crystal & symmetry & theory & unit cell volume (Z = 1) [Å³] \\
\hline
pentacopper silicide & P-62m & r2SCAN & 69.12 \\